DFT results

AlTi2NbN4 (R3m, No. 160) by SevenNet-0 (machine-learned potential) -> cell volume (hexagonal axes) 235.0 Å³, number of atoms in the cell 24
CuZnSe2 (I-42d, No. 122) by r²SCAN -> volume of the unit cell (Z = 4) 342.7 Å³, volume per atom 21.42 Å³
Eu (Im-3m, No. 229) by revPBE+D3 -> volume of the unit cell (2 atoms) 78.58 Å³
Fe2PdPt3Ni2 (Pmmm) by PET-OMat-S (machine-learned potential) -> cell volume 105.0 Å³, number of atoms in the cell 8
CdAlNO (Pmc21, No. 26) by MACE-MPA-0 (machine-learned potential) -> volume of the unit cell (Z = 2) 104.6 Å³
NaAlSe2 (I-42d) by r²SCAN -> cell volume (Z = 4) 417.6 Å³
Ag4Sc4Cd3InAl4 (Immm) by GGA-PBEsol -> unit cell volume (32 atoms) 598.1 Å³
NaRh2O4 (Pmmn, No. 59) by r²SCAN -> conventional cell volume 355.3 Å³, number of atoms in the cell 28
Os3AlSi2 (P-3m1, No. 164) by r²SCAN -> conventional cell volume 76.92 Å³, number of atoms in the cell 6
K2TiO3 (Imm2, No. 44) by GGA-PBEsol -> unit cell volume 184.4 Å³, number of formula units Z 2
Ba2CaWO6 (I4/m, No. 87) by vdW-DF-C09 -> volume of the unit cell 293.9 Å³, number of formula units Z 2
SrHgF3 (R3c) by GGA-PBEsol -> unit cell volume (hexagonal axes) 563.2 Å³, number of atoms in the cell 30
cubic K3Bi (Fm-3m) by r²SCAN -> volume of the unit cell (16 atoms) 637.5 Å³
YCo2C2 (P63/mmc, No. 194) by r²SCAN -> cell volume V (Z = 2) 111.8 Å³
Ba2MoZnN (P4/mmm, No. 123) by HISS (remark: doubtful) -> unit cell volume (5 atoms) 137.7 Å³
CaPd2Au4 (I4/mmm, No. 139) by GGA-PBEsol -> volume of the conventional unit cell 252.1 Å³, number of formula units Z 2
Rb2PbHf3O8 (R3m, No. 160) by r²SCAN -> unit-cell volume (hexagonal axes) 737.1 Å³, number of atoms in the cell 42
La2CdSi (Amm2, No. 38) by RPBE -> unit cell volume (Z = 2) 239.7 Å³, volume per atom 29.97 Å³
NiBi2 (C2/m, No. 12) by rev-vdW-DF2 -> unit cell volume 299.4 Å³, number of formula units Z 4
Sn2GeTe3Se (Cm) by LDA -> unit cell volume (Z = 2) 403.7 Å³, volume per atom 28.84 Å³
Ac2GeO5 (Pnma) by r²SCAN -> unit cell volume 436.8 Å³, number of formula units Z 4
TaN (P63mc, No. 186) by r2SCAN+rVV10 -> cell volume (Z = 2) 51.77 Å³, volume per atom 12.94 Å³
NaVSe2 (R-3m) by GGA-PBEsol -> unit-cell volume (hexagonal axes, 12 atoms) 243.0 Å³, volume per atom 20.25 Å³
KCr6Te8 (P-3) by r²SCAN -> cell volume (Z = 1) 399.9 Å³